DFT results

With GGA-PBEsol, we obtain for CsNa2P (R-3m, No. 166) a lowest optical phonon frequency at Γ (imaginary shown as negative) of 34.01 1/cm.
With r2SCAN+rVV10, we obtain for a PtSi(011) [Pnma]/B2O3(01-11) [P3_121] junction (remark: this method failed a lab check: work of separation) a work of separation of 0.454 J m⁻².
With HSE, we obtain for the Nb 3d5/2 core level of fergusonite LaNbO4 (C2/c) a VBM-referenced binding energy (BE) of 202.62 eV.
Calculations on a Si atom occupying a vanadium lattice site in IrV3O9 (C2/c, No. 15) (8f site at (0.12, 0.1, 0.18)) with HSE (remark: further charges may be stable) yield a (0/-) thermodynamic transition level above the valence band edge of 0.63 eV and a (0/-) thermodynamic transition level below the conduction band edge of 1.03 eV.
Experiment gives Cu on Mo2C a work of adhesion of 2.5 J/m² (1373 K, liquid metal, nonreactive, contact angle). With r2SCAN+rVV10, we obtain for Cu(111) on Mo2C(111) (ζ-Fe2N structure) a work of separation of 3.08 J m⁻², a work of adhesion W_ad (at most 2γ_metal) of 3.08 J m⁻², a contact angle θ of 49 deg and an interfacial spacing d of 1.32 angstrom.
Calculations on NaFe3Pd2O9 (R-3c, No. 167) with r2SCAN+U yield a stabilization energy of the most stable spin configuration found, collinear or not, relative to the trial's own configuration of 16.3 meV per magnetic atom, an energy gain of noncollinear order at fixed geometry of 20.6 meV per magnetic atom, an angle between the closest noncollinear magnetic moments of 120 deg, an energy gain of noncollinear order over the lowest collinear state of 16.3 meV per magnetic atom, an energy gain of noncoplanar order over the lowest coplanar or collinear state of 0.0 meV per magnetic atom and a ΔE = E(FM) − E(lowest order, noncollinear included) of 253 meV per magnetic atom.
With r2SCAN+rVV10, we obtain for a ZrSSe/PdSe2 heterobilayer an interlayer binding energy of 14.41 meV/Å², a vdW gap width of 3.281 angstrom and an interfacial dipole step ΔV of 0.126 eV.
With rev-vdW-DF2, we obtain for Ag2CuTaTe4 (P-42m) (at 6 GPa) a theoretical bandgap of 0.86 eV.
Calculations on Y4Cu2AgAl (R-3m) with r²SCAN yield a density of states at the Fermi energy of 0.65 per eV per atom.
With r²SCAN, we obtain for Mg6Rh2Au (P-3m1, No. 164) a N(E_F) including spin-orbit coupling of 0.45 per eV per atom.
With HSE, we obtain for the (010) surface of ScBiSe3 (P2_1/m, No. 11) (7.9-Å-thick slab) a ⟨d_NN⟩ of 2.596 angstrom, a distance between the top and bottom atomic planes of the slab of 7.120 angstrom and a separation of the closest pair of atoms of 2.532 angstrom.
Calculations on a neutral Mg monovacancy in ordered Mg0.5Zn0.5Pd (P4/mmm, No. 123) (supercell size: 32 atoms, reference: pure elements) with GGA-PBEsol yield a defect formation energy of 2.21 eV.